Simulation summary

At the GAM level, TiCuAl2 in Imm2 (on the lattice of CoCuAl2) (remark: doubtful: it relaxed to a cell whose proportions differ from the given one's by over 8%) shows an electronic density of states near the Fermi level (within about 0.2 eV) of 0.786 states/eV per atom, an average vF of 3.695 10⁵ m/s, a free-carrier plasma energy averaged over all directions of 5.232 eV and a ⟨ρλ⟩ (orientational average) of 7.715 10⁻¹⁶ Ω m².

At the r2SCAN meta-GGA level, a silicon-on-oxygen substitution (SiO) in a-Al40O60 (site-averaged, EF at the VBM, chemical potentials referenced to elemental Si and molecular O2) (remark: the same calculation in HSE06 failed its lab check; a learned potential made the glass) shows an E_form for charge state +2 of 3.38 eV, an E_form for charge state +1 of 6.23 eV, an E_form for charge state 0 of 8.98 eV, an E_form for charge state -1 of 13.14 eV and an E_form for charge state -2 of 16.81 eV.

At the r2SCAN+U level, Li2CrVO4 in C2/m (at 300 K) shows a 100 × F_cubic/F_harmonic at classical thermal displacements of 16, a Γ_4ph as a percentage of Γ_total for heat-carrying phonons of 11 and a 100 × κC/(κP + κC) of 4.

According to r2SCAN meta-GGA, Y5Ir4Si10 in P4/mbm has a density of states at the Fermi level of 0.36 per eV per atom.